First-principles data

- trigonal Ca2SCl2 (P-3m1): optB88-vdW (remark: without LO-TO splitting) top zone-centre optical mode 295 cm-1
- Cu2FeCrO4 (P-3m1): r²SCAN+U (remark: without LO-TO splitting) top zone-centre optical mode 738 cm-1
- tetragonal CaSnS2 (P4/mmm): r2SCAN meta-GGA (remark: without LO-TO splitting) top zone-centre optical mode 222 cm-1
- KOsF6 (R-3m): DFT (PBEsol) (remark: without LO-TO splitting) top zone-centre optical mode 668 cm-1
- rhombohedral Be3CdS3Se (R3m): DFT (PBEsol) (remark: without LO-TO splitting) top zone-centre optical mode 617 cm-1
- monoclinic Ca2Si5N8 (Cc): r2SCAN meta-GGA (remark: without LO-TO splitting) top zone-centre optical mode 1107 cm-1
- orthorhombic SrLuCuSe3 (Cmcm): r2SCAN meta-GGA (remark: without LO-TO splitting) top zone-centre optical mode 188 cm-1
- Mg2TeSe (Cm): r²SCAN+rVV10 (remark: without LO-TO splitting) top zone-centre optical mode 302 cm-1